First-principles data

| Crystal | Symmetry | System | Method | Remark | Result |
|---|---|---|---|---|---|
| rhombohedral Ga₄Co (01-12) surface | R-3m, #166 | nonmagnetic calculation | r²SCAN | - | surface energy per unit area 1.06 J m-2 |
| LaZrPd2Ge2 | P-3m1 | - | MACE-MPA-0 (machine-learned potential) | - | bulk modulus B 98 GPa |
| orthorhombic CoIr₂Mo | Cmcm, #63 | - | MACE-MPA-0 (machine-learned potential) | - | bulk modulus B 325 GPa |
| orthorhombic strontium metasilicate (SrSiO₃) | P2₁2₁2₁, #19 | - | r²SCAN | - | calculated band gap Eg 5.44 eV |
| SrW3 | P-3m1 | - | r²SCAN | the magnetic order is undecided | magnetization M 0.00 μB/atom |
| trigonal Al₁₂CaSi₄O₂₇ | P-3, #147 | hole-type charge carriers | r2SCAN + spin-orbit coupling | The holes are so heavy that they may hop rather than move in bands, which the calculation assumes | absolute Seebeck coefficient S(T = 300 K) at doping level N = 1e+18 cm⁻³ 796 μV/K; absolute Seebeck coefficient S(T = 300 K) at doping level N = 1e+19 cm⁻³ 598 μV/K; absolute Seebeck coefficient S(T = 300 K) at doping level N = 1e+20 cm⁻³ 399 μV/K; absolute Seebeck coefficient S(T = 300 K) at doping level N = 1e+21 cm⁻³ 200 μV/K |
| cubic ordered Ba₀.₂₅Sr₀.₇₅O | Pm-3m, #221 | temperature: 300 | Boltzmann equation in the hybrid HSE06 | - | direction-averaged lattice thermal conductivity κ_lat at 300 K from the HSE06 phonon BTE 3.79 W m-1 K-1; min. principal κL (300 K, BTE, HSE06) 3.79 W m-1 K-1; anisotropy factor κ_lat(max)/κ_lat(min) at T = 300 K from the BTE with the HSE06 hybrid functional 1.00; mean frequency-normalised phonon linewidth at 300 K from HSE06 Boltzmann transport 6.30 %; κC/(κP + κC) at 300 K (phonon BTE, HSE06) 8.44 % |
| cubic ordered Mg₀.₂₅Hg₀.₇₅Te | P-43m, #215 | - | HSEsol | - | calculated minimum direct energy gap 0.73 eV; calculated fundamental gap including spin–orbit effects 0.43 eV; density ρ 7.00 g/cm3; energy relative to competing phases 10 meV atom⁻¹ |